Simulation summary

monoclinic Hg1 Mo3 Se6 (space group No. 12) was studied in r2SCAN+rVV10, where its unit cell volume (Z = 4) equals 902.0 Å³.

rhombohedral Al1 Ga1 N1 P1 (space group No. 160) was studied in PET-MAD-S 1.6 (machine-learned potential), where its unit cell volume (hexagonal axes, Z = 3) equals 185.9 Å³.

Within GGA-PBEsol, tetragonal Ag1 Li8 (space group No. 139) is found to have a unit cell volume of 326.0 Å³, a number of formula units Z of 2 and a volume per atom of 18.11 Å³.

monoclinic Au2 Ba8 Ni1 Pd1 (space group No. 10) was studied in r²SCAN, where its unit cell volume equals 554.6 Å³ and its number of formula units Z equals 1.

orthorhombic hafnium(IV) nitride (Hf$_3$N$_4$) (space group No. 62) was studied in r²SCAN, where its unit cell volume equals 322.3 Å³ and its number of formula units Z equals 4.

Within EAM (force field), face-centered cubic palladium is found to have a unit cell volume of 58.88 Å³ and a number of atoms in the cell of 4.

Within SevenNet-l3i5 (machine-learned potential), Sn4Pb2SiC (space group I-4) is found to have a unit cell volume of 472.0 Å³ and a number of atoms in the cell of 16.

Within GGA-PBEsol, monoclinic Cr3 Mo2 W6 (space group No. 12) is found to have a unit cell volume of 319.9 Å³, a number of atoms in the cell of 22 and a volume per atom of 14.54 Å³.

cubic Nb1 Ti1 (space group No. 227) was studied in HSE06, where its unit cell volume (Z = 8) equals 280.5 Å³ and its volume per atom equals 17.53 Å³.

Within SevenNet-l3i5 (machine-learned potential), tetragonal Cl5 Li2 P1 (space group No. 87) is found to have a unit cell volume of 349.3 Å³, a number of formula units Z of 2 and a volume per atom of 21.83 Å³.

tetragonal Ge1 La1 Pd1 (space group No. 109) was studied in PET-OMat-S (machine-learned potential), where its unit cell volume equals 281.8 Å³ and its number of formula units Z equals 4.

orthorhombic Si3 Ti2 V1 (space group No. 38) was studied in GGA-PBEsol, where its unit cell volume (Z = 2) equals 164.5 Å³.

Within GGA-PBE, orthorhombic Dy2 Ni2 Si1 (space group No. 43) is found to have a unit cell volume (Z = 8) of 715.6 Å³.

trigonal Ag2 Se2 Sr1 (space group No. 164) was studied in SevenNet-0 (machine-learned potential), where its unit cell volume equals 126.4 Å³ and its number of formula units Z equals 1.

tetragonal I1 Sc1 Se2 Sn1 (space group No. 119) was studied in RPBE+SOC, where its unit cell volume (Z = 2) equals 356.0 Å³.

TiTaW4 (space group Cmmm) was studied in LAK, where its unit cell volume equals 200.1 Å³ and its number of formula units Z equals 2.